DFT results

Calculations on fcc palladium(110)/zircon-type terbium phosphate (100) with r2SCAN+rVV10 yield a smallest cross-interface atomic separation of 2.09 Å and an interface dipole (ID) of 0.0286 eV.